Calculated properties

Task: estimate the BEEF-vdW result for Ba2RhNbO6 (space group Fm-3m) (compare: elements).
Answer: BEEF-vdW formation energy -2.428 eV/atom and formation energy uncertainty from the BEEF-vdW ensemble 0.296 eV/atom

Q: What does BEEF-vdW give for MoIr3 (space group P63/mmc) (compare: elements)?
A: The BEEF-vdW formation energy is -0.335 eV/atom and the formation energy uncertainty from the BEEF-vdW ensemble is 0.045 eV/atom.